CrAl7 (space group Fm-3m) was studied in DFT (r2SCAN), where its magnetic moment equals 0.44 μB/atom.
Within r2SCAN+U, rhombohedral B1 Co1 O3 (space group R3̄c, no. 167) is found to have an electrons per atom (filled shells, Co 3d) of 7.1, a band centre from the valence band top (filled shells, Co 3d) of -2.61 eV, an electrons per atom (filled shells, B 2p) of 1.0, a band centre from the valence band top (filled shells, B 2p) of -5.59 eV, an electrons per atom (filled shells, O 2p) of 4.9 and a band centre from the valence band top (filled shells, O 2p) of -4.06 eV.